Calculations on ideal beta-cristobalite GeO2 (space group Fd-3m) with PBE yield a cell volume V of 526.9 Å³ and a number of formula units Z of 8.

Calculations on Co5PtPdNi3 (space group Amm2) with PBEsol yield a cell volume V (20 atoms) of 228.0 Å³.